Calculated properties

Calculations on NaPO$_{3}$ (sodium metaphosphate) (C2/c) with DFT-r2SCAN yield a unit cell volume (Z = 8) of 473.2 Å³. With DFT-r2SCAN, we obtain for Pb$_{4}$Hf$_{3}$TeO$_{13}$ (R3m) a unit cell volume (hexagonal axes, 63 atoms) of 918.5 Å³. With PET-MAD-S 1.6 (machine-learned potential), we obtain for PdCd$_{3}$ (Fmmm) a unit cell volume of 297.8 Å³, a number of formula units Z of 4 and a volume per atom of 18.62 Å³. With MACE-MPA-0 (machine-learned potential), we obtain for Hf3VN4 (Cmmm) a unit cell volume (16 atoms) of 177.9 Å³.